{"compound": "HfGeO4", "space_group": "I41/a", "system": "window: 120 400", "method": "DFT-PBEsol", "strongest Raman line between 120 and 400 cm⁻¹ [cm⁻¹]": 381, "scattering efficiency of the strongest Raman line between 120 and 400 cm⁻¹ [10⁻⁹ per cm and steradian]": 98.8, "scattering efficiency of all the Raman lines between 120 and 400 cm⁻¹, longitudinal ones aside [10⁻⁹ per cm and steradian]": 229.7, "share of the strongest Raman line between 120 and 400 cm⁻¹ in the spectrum's area [%]": 16, "highest vibration at Γ, without the longitudinal shift [cm⁻¹]": 770}